compound  space group  theory  result
CdPb3S3Se  R3m  GGA-PBEsol  unit-cell volume (hexagonal axes, 24 atoms) 593.6 Å³; volume per atom 24.73 Å³
LiCdIrH6  F-43m  GGA-PBEsol  unit-cell volume (Z = 4) 304.8 Å³
Mg3MoN4  Pmn2_1  r2SCAN meta-GGA  unit-cell volume 204.0 Å³; number of atoms in the cell 16
Cs2NaRhCl6  Fm-3m  DFT-LDA  unit-cell volume (Z = 4) 987.8 Å³
lutetium tantalate  P-4m2  MACE-MPA-0+D3(BJ) (machine-learned potential)  unit-cell volume (Z = 1) 65.58 Å³
gallium monoxide  Pbca  r2SCAN meta-GGA  unit-cell volume (16 atoms) 229.8 Å³
Lu2CuMnO5  Pmn21  r2SCAN meta-GGA  unit-cell volume 234.7 Å³; number of formula units Z 2
RaAuSF  P4/nmm  DFT-LDA  unit-cell volume 164.3 Å³; number of atoms in the cell 8
BaZrIr  P4/nmm  GGA-PBEsol  unit-cell volume (Z = 2) 161.3 Å³
YHBrI  P-3m1  r2SCAN+D3(BJ)  unit-cell volume 195.0 Å³; number of atoms in the cell 8; volume per atom 24.37 Å³
Au3Te6BrCl2  P1  r2SCAN+D3(BJ)  unit-cell volume 345.2 Å³; number of atoms in the cell 12
Sc7Al  Fm-3m  r2SCAN meta-GGA  unit-cell volume (32 atoms) 752.0 Å³
arsenic selenide  R-3m  DFT-LDA  unit-cell volume (hexagonal axes, Z = 3) 326.9 Å³
ScZr3N4  Pm-3m  PBEsol+SOC  unit-cell volume (Z = 1) 93.16 Å³; volume per atom 11.64 Å³
β-Ge3N4  P63/m  PET-OMat (a learned potential that was trained on PBE), at its own relaxed structure and not DFT's  unit-cell volume (Z = 2) 177.8 Å³
cubic HfO2  Fm-3m  DFT-LDA  unit-cell volume 124.7 Å³; number of atoms in the cell 12